Calculated properties

[MACE-MPA-0 (machine-learned potential)] FeAsO₄ (Pmn2₁, orthorhombic) (remark: not the ground state): conventional cell volume = 140.0 Å³, number of atoms in the cell = 12
[PET-OMat-S (machine-learned potential)] Pd₃CuGa₂ (P4/mmm, tetragonal): conventional cell volume (Z = 1) = 87.07 Å³
[PBE] CaCoOS (Cmcm, orthorhombic): conventional cell volume = 248.0 Å³, number of formula units Z = 4
[PBEsol] La2YTaO7 (Cmmm): conventional cell volume = 317.5 Å³, number of formula units Z = 2
[PBE] Na₃ClI₂ (P3̄m1, trigonal): conventional cell volume = 183.3 Å³, number of formula units Z = 1, volume per atom = 30.55 Å³
[MACE-MPA-0 (machine-learned potential)] Ti5Mg2 (C2/m): conventional cell volume (Z = 2) = 255.5 Å³
[HSE06] La₃Pd₂Ge₂ (Immm, orthorhombic): conventional cell volume (14 atoms) = 357.1 Å³
[PBEsol] PdAl (Pnma, orthorhombic) (remark: doubtful: it relaxed to a cell whose proportions differ from the given one's by over 8%): conventional cell volume = 116.6 Å³, number of atoms in the cell = 8, volume per atom = 14.58 Å³
[MACE-MPA-0 (machine-learned potential)] GdCuIn (P6̄2m, hexagonal): conventional cell volume = 197.7 Å³, number of formula units Z = 3
[r2SCAN] NaBaPt2Pb4 (Amm2): conventional cell volume (16 atoms) = 434.2 Å³
[PBEsol] TaMoN₂ (P3̄m1, trigonal): conventional cell volume (Z = 1) = 40.71 Å³, volume per atom = 10.18 Å³
[PBEsol+D3(BJ)-ATM+SOC] Sb₂InSn (P4/mmm, tetragonal): conventional cell volume = 107.2 Å³, number of atoms in the cell = 4
[r2SCAN] CaZnC₂O₆ (R3̄, rhombohedral): conventional cell volume (hexagonal axes, Z = 3) = 321.1 Å³, volume per atom = 10.70 Å³
[revTPSS] WSO₆ (P4mm, tetragonal): conventional cell volume = 99.10 Å³, number of formula units Z = 1
[r2SCAN] Nb₁₄RhSn (Cmmm, orthorhombic): conventional cell volume (Z = 2) = 573.1 Å³, volume per atom = 17.91 Å³
[HSE06] Ti₃Cr₂ (R3̄m, rhombohedral): conventional cell volume (hexagonal axes, 15 atoms) = 216.4 Å³, volume per atom = 14.43 Å³
[r2SCAN] CaHg₂ (P6/mmm, hexagonal): conventional cell volume = 75.57 Å³, number of atoms in the cell = 3, volume per atom = 25.19 Å³
[r²SCAN+rVV10] Cu₃BrCl₂ (I4̄m2, tetragonal): conventional cell volume (12 atoms) = 239.0 Å³
[r2SCAN] Ti₅Ge₂N₈ (R3̄m, rhombohedral): conventional cell volume (hexagonal axes) = 468.0 Å³, number of formula units Z = 3, volume per atom = 10.40 Å³
[r²SCAN+D4] MoS2 (P63/mmc): conventional cell volume (6 atoms) = 118.6 Å³
[PBEsol] Ga₅InP₄As₂ (Cm, monoclinic): conventional cell volume (Z = 2) = 521.4 Å³, volume per atom = 21.73 Å³
[B3LYP] Ti₂Ag (I4/mmm, tetragonal): conventional cell volume = 105.9 Å³, number of formula units Z = 2, volume per atom = 17.65 Å³
[PET-OMat-S (machine-learned potential)] ZrRuSi₄ (Amm2, orthorhombic): conventional cell volume = 179.7 Å³, number of formula units Z = 2
[r2SCAN] TiCoRuSi (F4̄3m, cubic): conventional cell volume = 201.4 Å³, number of atoms in the cell = 16